Task: estimate the r2SCAN result for Ta₂GaC MAX phase in P6₃/mmc.
Answer: volumetric expansion from zero-point vibrations relative to the static lattice 0.40 % of volume, equilibrium volume at room temperature 14.28 Å3/atom, density ρ at room temperature 12.90 g/cm³, bulk modulus without zero-point or thermal effects 209 GPa, 0 K bulk modulus 206 GPa and 300 K bulk modulus 202 GPa
Experiment gives Ta2GaC (P63/mmc) a density of 13.05 g/cm³ (theoretical density from lattice parameters).